- P42/mnm RuO2(100) on P21/c Ca3WO6(010): r2SCAN+rVV10 shortest interatomic distance across the interface 1.89 Å, dipole-induced potential shift at the interface 1.30 eV
- Fr3Hg2F9 (P-3m1): r²SCAN average Bader charge of Fr 0.95 e, average Bader charge of Hg 1.54 e, average Bader charge of F -0.66 e
- Ca3Cu2Ni(PO4)4 (P21): HSE calculated direct gap Eg^dir 3.88 eV
- Mn3Al4Cr2O12 (C2/m): r2SCAN+U shifted to the HSE06 gap real part of the refractive index for E ∥ b at 589 nm 1.90, refractive index at 31° from [001] at a wavelength of 589 nm 1.91, real part of the refractive index at 589 nm with the electric field 55° off the a axis 1.95
- AgMnTiS4 (Imma, orthorhombic): r²SCAN (remark: has imaginary modes; may be too low, without LO-TO splitting) largest phonon frequency in the Brillouin zone 376 cm⁻¹
- diamond (carbon), (C_i + S_C) complex: HSE (remark: the host may rearrange around S_C–C_i(0)) μ_spin(q = 0) 0 μ_B
- Rb3NiO2 (P41212, tetragonal): r²SCAN TCW 0.43 K
- cadmium diarsenide (CdAs2) (I4122, tetragonal), Se_As, at the chemical potential limit most favorable to the defect: r2SCAN+rVV10 with HSE06 band edges (remark: further charges may be stable) energy of defect formation with the Fermi level at the gap centre 0.85 eV
- Rb2CeBr4F2 (C2/m, monoclinic): HSE calculated direct gap Eg^dir 2.40 eV, calculated band gap with SOC 2.29 eV
- NiRuIrPt (P4mm, tetragonal): r²SCAN stiffness matrix element C11 566 GPa, stiffness matrix element C12 133 GPa, stiffness matrix element C13 197 GPa, stiffness matrix element C33 401 GPa, stiffness matrix element C44 172 GPa, stiffness matrix element C66 140 GPa
- Pd2P (Pnma, orthorhombic): r²SCAN electric field gradient (EFG) Vzz at phosphorus nuclei -2.12 ×10²¹ V/m², P quadrupolar asymmetry parameter ηQ 0.07
- ordered Cs1.5K0.5AgP (Pm, monoclinic): GGA-PBEsol calculated E_gap 0.94 eV
- Ba2AuP (Fm-3m), +0.75% biaxial strain in the (111) plane: GGA-PBEsol (remark: doubtful) ⟨ε∞⟩ 19.94, n_avg (long-wavelength limit, mean over directions) 4.466
- Ti2TaGe6 (C222, orthorhombic): GGA-PBEsol (remark: without LO-TO splitting) ω_max(Γ) 287 cm⁻¹
- Y2Bi (P4/nmm, tetragonal): r2SCAN+rVV10 net spin moment μS from a spin-orbit calculation 0.34 μB per formula unit
- δ-NbN(100)/YScO3(001): r2SCAN+rVV10 (remark: this method failed a lab check: work of separation) W_sep 2.24 J/m2
- AgMnTe4 (C2/m, monoclinic): r2SCAN+rVV10 size of the spin moment per manganese atom with spin-orbit interaction included 3.91 μ_B, net spin moment μS from a spin-orbit calculation 3.73 μB per formula unit
- InHgBi2As2 (Pm, monoclinic): GGA-PBEsol lowest zone-centre optic mode frequency (negative when imaginary) 34.47 cm⁻¹
- Sr2Cu2HfS5 (C2/m, monoclinic): r²SCAN magnetization M 0.00 Bohr magnetons per atom
- quadruple perovskite CaCu3Mn4O12 (Im-3, cubic): HSE calculated E_gap 1.29 eV
- CuAlP2Se6 (R3, rhombohedral): r2SCAN+rVV10 stiffness matrix element C15 2.1 GPa
- Sc6AgIn3 (P21/m, monoclinic): r²SCAN average Bader charge of Sc 1.25 e, average Bader charge of Ag -2.19 e, average Bader charge of In -1.77 e
- SrCaMnS3 (Pnma, orthorhombic): r²SCAN hull distance 63 meV atom⁻¹, cohesive energy Ec 4.61 eV per atom, theoretical density 3.37 g/cm3
- Y4N3(0001) slab (R-3m, rhombohedral): r2SCAN+D4 workfunction 4.34 eV
- Ta4TiW5 (P4/mmm): r2SCAN+SOC calculated E_gap 0.00 eV
- B5P4Sb (Imm2): GGA-PBEsol lowest zone-centre optic mode frequency (negative when imaginary) 140.3 cm⁻¹
- Ca3Al2As4 (C2/c, monoclinic): r2SCAN+rVV10 magnetization M 0.00 Bohr magnetons per atom
- antiperovskite Sr3GeO (Pnma, orthorhombic), uniaxial strain ε = +1.2% along [010]: PET-OMat-S+D3(BJ) (machine-learned potential) energy relative to the unstrained structure 0.818 meV atom⁻¹, uniaxial stress σ (positive in tension) 0.855 GPa
- Rb6ZnTl6Ge6(10-11) slab (R-3, rhombohedral): GGA-PBEsol (remark: perhaps lowered by a distortion) surface energy 0.18 J/m2
- 24R-silicon carbide, C_i, at the chemical potential limit most favorable to the defect: r2SCAN with HSE06 band edges ΔEf(q = +2) with the Fermi energy at the VBM 3.89 eV, ΔEf(q = +1) with the Fermi energy at the VBM 4.88 eV, ΔEf(q = -1) with the Fermi energy at the VBM 9.62 eV, ΔEf(q = -2) with the Fermi energy at the VBM 12.78 eV
- LiIrSn4 (I4/mcm, tetragonal), holes: HSE06 with spin–orbit coupling S at carrier concentration 1e+18 cm⁻³ and T = 300 K -21 μV K⁻¹, S at carrier concentration 1e+19 cm⁻³ and T = 300 K -20 μV K⁻¹, S at carrier concentration 1e+20 cm⁻³ and T = 300 K -15 μV K⁻¹, S at carrier concentration 1e+21 cm⁻³ and T = 300 K 23 μV K⁻¹
- strontium trisulfide (SrS3) (P-421m, tetragonal), (100) facet, 13.3 Å thick: LDA surface IP 5.39 eV